Calculated properties

At the r2SCAN+U level, Na3V3O8 [P-3m1] shows a total magnetic moment of 0.00 μB/formula unit.

According to r2SCAN meta-GGA, CoPd3Se [P2_1] has a total magnetic moment of 0.00 μB/formula unit.